crystal, symmetry, method, result
orthorhombic Ca4 Cu1 Pt3, No. 25, r2SCAN, states at the Fermi level per eV per atom of its element (Ca 3d) 0.17; states at the Fermi level per eV per atom of its element (Pt 5d) 0.089; states at the Fermi level per eV per atom of its element (Cu 3d) 0.036
orthorhombic Ag3 Y2, No. 43, r2SCAN, states at the Fermi level per eV per atom of its element (Y 4d) 1.55; states at the Fermi level per eV per atom of its element (Ag 4d) 0.062
tetragonal ordered NbCuGe₀.₅Si₀.₅, No. 99, r2SCAN, states at the Fermi level per eV per atom of its element (Nb 4d) 0.39; states at the Fermi level per eV per atom of its element (Cu 3d) 0.030; states at the Fermi level per eV per atom of its element (Ge 4s) 0.004; states at the Fermi level per eV per atom of its element (Ge 4p) 0.046; states at the Fermi level per eV per atom of its element (Si 3p) 0.058
tetragonal Hf3 Ni12 Ta1, No. 123, r2SCAN, states at the Fermi level per eV per atom of its element (Hf 5d) 0.37; states at the Fermi level per eV per atom of its element (Ta 5d) 2.46; states at the Fermi level per eV per atom of its element (Ni 3d) 0.42